Formula & Space group & Method & Remark & Result \\
\hline
InB2Sb3 & P3m1 & PET-OMat-S (machine-learned potential) & - & cell volume (Z = 2) 278.1 Å³ \\
In₈AlGa₃P₁₂ & P1 & GGA-PBEsol & - & unit cell volume 565.0 Å³; number of atoms in the cell 24 \\
BaCrN₂ & Cmce & r²SCAN & - & volume of the unit cell 519.4 Å³; number of formula units Z 8; volume per atom 16.23 Å³ \\
B₂NP & R3m & GGA-PBE & - & unit-cell volume (hexagonal axes, 12 atoms) 106.4 Å³; volume per atom 8.868 Å³ \\
TlCrBr₃ & C2/c & r²SCAN & - & cell volume V (Z = 4) 605.0 Å³ \\
SbB2N3 & Fmm2 & vdW-DF-cx & - & unit cell volume 269.4 Å³; number of formula units Z 4 \\
Mo₂SSeTe₂ & P3m1 & LDA & - & unit-cell volume (6 atoms) 124.2 Å³ \\
CsKH₂O₂ & P1 & GGA-PBEsol & doubtful: it relaxed to a cell whose proportions differ from the given one's by over 8% & conventional cell volume (6 atoms) 96.07 Å³ \\
Co₃Ni₂Zn & C2/m & r2SCAN+rVV10 & - & unit cell volume (12 atoms) 130.7 Å³ \\
C₆H₄Br₂O₂Te & Pc & rVV10 & - & volume of the unit cell (30 atoms) 427.7 Å³; volume per atom 14.26 Å³ \\
AgZnF₄ & P4₂/m & r²SCAN & - & unit cell volume 322.6 Å³; number of formula units Z 4 \\
calcium titanium oxide & Pm3̄m & PET-OMat-S+D3(BJ) (machine-learned potential) & - & unit cell volume (Z = 1) 57.60 Å³ \\